Calculated properties

Sr$_2$MgNi$_4$Ge$_3$ (P-4m2, no. 115); DFT-r2SCAN; energy width ΔE of the hyperbolic window 0.00 eV; ⟨ε$_2$^inter⟩ (800–2500 nm) 30
Ca2MgAl (P4/mmm); DFT-r2SCAN; energy width ΔE of the hyperbolic window 0.00 eV; ⟨ε$_2$^inter⟩ (800–2500 nm) 27
Ca2Pd4SnSi3 (P-4m2); DFT-r2SCAN; energy width ΔE of the hyperbolic window 0.00 eV; ⟨ε$_2$^inter⟩ (800–2500 nm) 37
LaYRu$_2$Ga$_2$ (P-3m1, no. 164); DFT-r2SCAN; energy width ΔE of the hyperbolic window 0.00 eV; ⟨ε$_2$^inter⟩ (800–2500 nm) 37
Cu2Ni3Se8 (C2/m); DFT-r2SCAN; energy width ΔE of the hyperbolic window 0.00 eV; ⟨ε$_2$^inter⟩ (800–2500 nm) 40
La$_2$Pt$_3$Al$_4$Si$_2$ (Cmmm, no. 65); DFT-r2SCAN; energy width ΔE of the hyperbolic window 0.00 eV; ⟨ε$_2$^inter⟩ (800–2500 nm) 35
Ni4Cu (I4/m); DFT-r2SCAN; energy width ΔE of the hyperbolic window 0.00 eV; ⟨ε$_2$^inter⟩ (800–2500 nm) 53
BaPt6Ga12 (R-3m); DFT-r2SCAN; energy width ΔE of the hyperbolic window 0.00 eV; ⟨ε$_2$^inter⟩ (800–2500 nm) 42
YAg$_4$ (I4/m, no. 87); DFT-r2SCAN; energy width ΔE of the hyperbolic window 0.00 eV; ⟨ε$_2$^inter⟩ (800–2500 nm) 27
Sr$_3$Pt$_2$Ga$_3$ (Cmcm, no. 63); DFT-r2SCAN; energy width ΔE of the hyperbolic window 0.00 eV; ⟨ε$_2$^inter⟩ (800–2500 nm) 37
SrPt$_2$AlSi (P4/nmm, no. 129); DFT-r2SCAN; energy width ΔE of the hyperbolic window 0.00 eV; ⟨ε$_2$^inter⟩ (800–2500 nm) 40
Pt$_6$Zn$_5$Ga (Immm, no. 71); DFT-r2SCAN; energy width ΔE of the hyperbolic window 0.00 eV; ⟨ε$_2$^inter⟩ (800–2500 nm) 14